Simulation summary

[TASK] orthorhombic CN₄Si₂ [Aea2, No. 41]: computed Eg = 5.74 eV
[r2SCAN+U+rVV10] monoclinic Cl₆FeMn [C2/m, No. 12]: computed Eg = 0.49 eV
[HSE] triclinic LiMn₂(PO₄)₂·2H₂O [P1, No. 1]: computed Eg = 2.30 eV
[r²SCAN] rhombohedral B₂O₆PbTi [R3̄, No. 148]: computed Eg = 2.82 eV
[HSE] monoclinic Sc₂S₃ (scandium(III) sulfide) [C2/m, No. 12]: computed Eg = 1.68 eV [experiment: Sc2S3 (Fddd): band gap 2.8 eV]
[HSE] triclinic Br₄I₂InNaSr₂ [P1, No. 1]: computed Eg = 4.15 eV
[HSE] tetragonal AlGeNd [I4₁md, No. 109] (remark: 4f levels left out): computed Eg = 0.00 eV
[LDA] VWPt2 [Cmmm]: computed Eg = 0.00 eV
[HSE] orthorhombic Br₄CsKPd [Pmmm, No. 47]: computed Eg = 2.63 eV
[HSE] monoclinic Mg₁₀Ni₃O₁₆ [C2/m, No. 12], spin-restricted: computed Eg = 3.14 eV
[HSE] Si3P4 [Fd-3m]: computed Eg = 0.00 eV
[HSE] CaHgO2 [R-3m]: computed Eg = 3.84 eV